DFT results

formula  symmetry  functional  remark  result
AuF6Mn  R-3, no. 148  DFT-LDA  another spin order may be lower  net magnetic moment 1.99 μB per formula unit
CuF4Y  I4_1/a, no. 88  DFT (r2SCAN)  -  total spin moment per formula unit 0.00 μB
AlCrF6  Fm-3m, no. 225  HISS  other calculations of this phase find no net moment  total magnetic moment 3.00 μB/formula unit
Na2CoSnO4  C2/m  DFT (PBE)  another spin order may be lower  net moment per formula unit 3.00 μB
As4Pd4Sr3  Pmmm, no. 47  DFT (r2SCAN)  -  magnetic moment per formula unit 0.00 μB
AlLi2  Cmcm, no. 63  DFT (PBE)  -  total magnetic moment per formula unit 0.00 μB
O2V(A)  P4/ncc, no. 130  r2SCAN+U  -  net magnetisation 0.00 μB per formula unit
CoMn2O6  P42/mnm  r2SCAN+U  -  net moment per formula unit 0.00 μB
NiSi2S5  P63/mmc  r2SCAN+rVV10  -  magnetic moment 0.00 μB per formula unit
B2FePt  Amm2, no. 38  DFT (PBEsol)  another spin order may be lower  net magnetic moment 1.14 μB per formula unit
Ni3(PO4)2  Cmce  r2SCAN+U  -  magnetic moment 2.00 μB/formula unit
CoFeSb  P4/nmm  hybrid DFT (HSE06)  another spin order may be lower  total magnetic moment 4.69 μB/formula unit
orthorhombic C3Cr7  -  DFT (PBEsol)  -  net magnetic moment 0.00 μB/formula unit
Ba2N2O11Ti6  Cm, no. 8  DFT (r2SCAN)  -  total magnetic moment 0.00 μB per formula unit
Be2In2O5  P-1  DFT (r2SCAN)  -  total spin moment 0.00 μB/formula unit
Bi5CsPd3  P6/mmm, no. 191  DFT (r2SCAN)  -  magnetic moment 0.00 μB/formula unit
Bi2FeLa6  P-62m, no. 189  DFT (r2SCAN)  other calculations of this phase find no net moment  net magnetic moment 2.93 μB per formula unit
NaNiTe2  C2/c, no. 15  WC  -  total magnetic moment per formula unit 0.31 μB
In3Sc3Se7Sn  R3, no. 146  r2SCAN+rVV10  -  net moment 0.00 μB/formula unit
CrS2  Fd-3m, no. 227  DFT-LDA  -  magnetic moment 2.00 μB/formula unit
C3I2Sr3  Cmcm, no. 63  r2SCAN+rVV10  -  magnetic moment 0.00 μB/formula unit
In2O6Te  P321, no. 150  r2SCAN+rVV10  -  net moment per formula unit 0.00 μB
As2S9  R32, no. 155  r2SCAN+rVV10  -  net magnetic moment 0.00 μB per formula unit
Co4CuO5  P-1, no. 2  r2SCAN+U+rVV10  -  total magnetic moment 0.00 μB per formula unit
LaNbSi3  P6_3/mmc, no. 194  DFT (PBEsol)  -  magnetic moment per formula unit 0.00 μB
O2SnV  R-3m, no. 166  DFT (r2SCAN)  the magnetic order is undecided  magnetic moment 0.00 μB/formula unit
AsGe2Mg4Ni6O16  R3m, no. 160  DFT (r2SCAN)  the magnetic order is undecided  net magnetic moment 0.00 μB per formula unit
AsIrTh  I4_1md, no. 109  DFT (PBE)  -  magnetic moment per formula unit 0.00 μB
Rh2AgCu3  P4/mmm  DFT (PBEsol)  another spin order may be lower  net moment per formula unit 0.89 μB
C6Ta7  R-3, no. 148  DFT (PBE)  -  net magnetic moment 0.00 μB per formula unit
AlCuHf  Cmcm, no. 63  DFT (r2SCAN)  -  net magnetic moment per f.u. 0.91 μB
AgCu2F8Sc  I-4, no. 82  DFT-LDA  -  total spin moment per formula unit 0.00 μB